Crystal  Symmetry  System  Theory  Remark  Result
Ba1 Ca2 F6  C2/m  -  r²SCAN  -  elastic constant (C44) 20.3 GPa; elastic constant (C55) 26.7 GPa; elastic constant (C66) 4.2 GPa; elastic constant (C15) 2.2 GPa; elastic constant (C25) 5.2 GPa; elastic constant (C35) -4.5 GPa
Ag2 Cu1 Ni1 O4  P2/m  +1% biaxial strain in the (001) plane  r²SCAN  doubtful  magnetic moment 0.33 μB/atom
Se4 Sn1 Zr1  -  ultrathin sheet  r²SCAN  -  lattice constant a 3.811 Å; lattice constant b 5.653 Å; height between the outermost atoms 4.377 Å
Ca2 In1 N1  Cmcm  -  HSE06 + spin-orbit coupling  -  undoped Seebeck coefficient (300 K) 16 μV/K; undoped Seebeck coefficient (600 K) 19 μV/K; undoped Seebeck coefficient (900 K) 17 μV/K